First-principles data

crystal	symmetry	method	result
trigonal RbHgRuBr₆	P312	r2SCAN+rVV10	unsigned on-site spin magnetic moment (Ru, w/ SOC) 0.73 μ_B
half-Heusler LiInSn	F4̄3m	r²SCAN	ε′(633 nm) 12; imaginary part of the relative permittivity at 633 nm 21